Calculated properties

amorphous 72.4Al$_2$O$_3$-27.6ZrO$_2$ (mol%) by r²SCAN+rVV10 (remark: a learned potential made the glass) => S$_{vib}$ at T = 300 K 1.67 k_B per atom, zero-point energy per atom 87.2 meV atom⁻¹
amorphous Si65Al35 oxynitride with 22% N by r²SCAN+rVV10 (remark: a learned potential made the glass) => S$_{vib}$ at T = 300 K 1.54 k_B per atom, zero-point energy per atom 102 meV atom⁻¹
amorphous Ca55Mg45 by r²SCAN (remark: a learned potential made the glass) => S$_{vib}$ at T = 300 K 4.65 k_B per atom, zero-point energy per atom 25.1 meV atom⁻¹
amorphous 80Ta$_2$O$_5$-20Bi$_2$O$_3$ (mol%) by r²SCAN+rVV10 (remark: a learned potential made the glass) => S$_{vib}$ at T = 300 K 2.63 k_B per atom, zero-point energy per atom 68.1 meV atom⁻¹
amorphous Zr41Hf37La22 oxide by r²SCAN+rVV10 (remark: a learned potential made the glass) => S$_{vib}$ at T = 300 K 2.53 k_B per atom, zero-point energy per atom 64.1 meV atom⁻¹
amorphous 73.9SnO$_2$-8.7In$_2$O$_3$-17.4ZnO (mol%) by r²SCAN+rVV10 (remark: a learned potential made the glass) => S$_{vib}$ at T = 300 K 2.45 k_B per atom, zero-point energy per atom 66.3 meV atom⁻¹
a-Sb$_{22}$Ge$_{14}$Se$_{64}$ by r²SCAN+rVV10 (remark: a learned potential made the glass) => S$_{vib}$ at T = 300 K 5.14 k_B per atom, zero-point energy per atom 25.1 meV atom⁻¹
amorphous 25La$_2$O$_3$-43.7SrO-21.2ZrO$_2$-10HfO$_2$ (mol%) by r²SCAN+rVV10 (remark: a learned potential made the glass) => S$_{vib}$ at T = 300 K 3.07 k_B per atom, zero-point energy per atom 52.0 meV atom⁻¹
amorphous 67.1SiO$_2$-15.5Al$_2$O$_3$-8.7B$_2$O$_3$-8.7TiO$_2$ (mol%) by r²SCAN+rVV10 (remark: a learned potential made the glass) => S$_{vib}$ at T = 300 K 1.72 k_B per atom, zero-point energy per atom 102 meV atom⁻¹
amorphous Ge25Te75 by r²SCAN+rVV10 (remark: a learned potential made the glass) => S$_{vib}$ at T = 300 K 5.80 k_B per atom, zero-point energy per atom 19.4 meV atom⁻¹
amorphous In59Al33Si8 oxide by r²SCAN+rVV10 (remark: a learned potential made the glass) => S$_{vib}$ at T = 300 K 2.25 k_B per atom, zero-point energy per atom 74.0 meV atom⁻¹
a-Sb$_{23}$Se$_{77}$ by r²SCAN+rVV10 (remark: a learned potential made the glass) => S$_{vib}$ at T = 300 K 5.40 k_B per atom, zero-point energy per atom 22.5 meV atom⁻¹
a-Hf$_{0.57}$La$_{0.43}$O$_{0.911}$N$_{0.583}$ by r²SCAN+rVV10 (remark: a learned potential made the glass) => S$_{vib}$ at T = 300 K 2.85 k_B per atom, zero-point energy per atom 59.0 meV atom⁻¹
amorphous 57.4Ta$_2$O$_5$-36.1HfO$_2$-6.6Nb$_2$O$_5$ (mol%) by r²SCAN+rVV10 (remark: a learned potential made the glass) => S$_{vib}$ at T = 300 K 2.48 k_B per atom, zero-point energy per atom 70.9 meV atom⁻¹
amorphous Co63Ni23Nb14 by r²SCAN (remark: a learned potential made the glass) => S$_{vib}$ at T = 300 K 3.70 k_B per atom, zero-point energy per atom 34.9 meV atom⁻¹
a-Ge$_{43}$Se$_{36}$Te$_{21}$ by r²SCAN+rVV10 (remark: a learned potential made the glass) => S$_{vib}$ at T = 300 K 5.09 k_B per atom, zero-point energy per atom 24.6 meV atom⁻¹
amorphous Co$_{79}$Ta$_{11}$Fe$_{10}$ alloy by r²SCAN (remark: a learned potential made the glass; some cells are partly ordered) => S$_{vib}$ at T = 300 K 3.74 k_B per atom, zero-point energy per atom 34.8 meV atom⁻¹
amorphous Co$_{82}$B$_{13}$Fe$_5$ alloy by r²SCAN (remark: a learned potential made the glass) => S$_{vib}$ at T = 300 K 3.24 k_B per atom, zero-point energy per atom 44.0 meV atom⁻¹
amorphous 75HfO$_2$-25SrO (mol%) by r²SCAN+rVV10 (remark: a learned potential made the glass) => S$_{vib}$ at T = 300 K 2.65 k_B per atom, zero-point energy per atom 63.1 meV atom⁻¹
amorphous Ni$_{36}$Ir$_{28}$Al$_{20}$P$_{16}$ alloy by r²SCAN (remark: a learned potential made the glass) => S$_{vib}$ at T = 300 K 3.64 k_B per atom, zero-point energy per atom 39.2 meV atom⁻¹
amorphous 83.9HfO$_2$-7.5La$_2$O$_3$-8.6SiO$_2$ (mol%) by r²SCAN+rVV10 (remark: a learned potential made the glass) => S$_{vib}$ at T = 300 K 2.49 k_B per atom, zero-point energy per atom 68.2 meV atom⁻¹
a-Ge$_{48}$Sn$_{13}$Te$_{23}$Se$_{16}$ by r²SCAN+rVV10 (remark: a learned potential made the glass) => S$_{vib}$ at T = 300 K 5.11 k_B per atom, zero-point energy per atom 23.9 meV atom⁻¹
a-Si$_{0.52}$Al$_{0.29}$Zr$_{0.1}$B$_{0.09}$O$_{1.408}$N$_{0.268}$ by r²SCAN+rVV10 (remark: a learned potential made the glass) => S$_{vib}$ at T = 300 K 1.65 k_B per atom, zero-point energy per atom 100 meV atom⁻¹
a-Si$_{0.66}$Zr$_{0.22}$Ba$_{0.12}$O$_{0.481}$N$_{0.933}$ by r²SCAN+rVV10 (remark: a learned potential made the glass) => S$_{vib}$ at T = 300 K 1.80 k_B per atom, zero-point energy per atom 93.8 meV atom⁻¹
amorphous 85TiO$_2$-10BaO-5ZrO$_2$ (mol%) by r²SCAN+rVV10 (remark: a learned potential made the glass) => S$_{vib}$ at T = 300 K 2.19 k_B per atom, zero-point energy per atom 72.3 meV atom⁻¹
amorphous 71ZrO$_2$-29Y$_2$O$_3$ (mol%) by r²SCAN+rVV10 (remark: a learned potential made the glass) => S$_{vib}$ at T = 300 K 2.38 k_B per atom, zero-point energy per atom 64.3 meV atom⁻¹
amorphous As26Se41S33 by r²SCAN+rVV10 (remark: a learned potential made the glass) => S$_{vib}$ at T = 300 K 4.65 k_B per atom, zero-point energy per atom 31.4 meV atom⁻¹
amorphous C72H28 at 2.498 g/cm³ by r²SCAN+rVV10 (remark: a learned potential made the glass; the glass is under strong stress) => S$_{vib}$ at T = 300 K 0.464 k_B per atom, zero-point energy per atom 215 meV atom⁻¹
a-Si$_{0.87}$B$_{0.13}$O$_{0.648}$N$_{0.858}$ by r²SCAN+rVV10 (remark: a learned potential made the glass) => S$_{vib}$ at T = 300 K 1.31 k_B per atom, zero-point energy per atom 112 meV atom⁻¹
a-P$_5$Se$_{51}$S$_{44}$ by r²SCAN+rVV10 (remark: a learned potential made the glass) => S$_{vib}$ at T = 300 K 4.62 k_B per atom, zero-point energy per atom 34.3 meV atom⁻¹
amorphous Co$_{91}$Ta$_5$Zr$_4$ alloy by r²SCAN (remark: a learned potential made the glass; some cells are partly ordered) => S$_{vib}$ at T = 300 K 3.73 k_B per atom, zero-point energy per atom 34.9 meV atom⁻¹
a-Si$_{89}$B$_{11}$ (mass density 2.244 g cm⁻³) by r²SCAN+rVV10 (remark: a learned potential made the glass) => S$_{vib}$ at T = 300 K 2.39 k_B per atom, zero-point energy per atom 62.0 meV atom⁻¹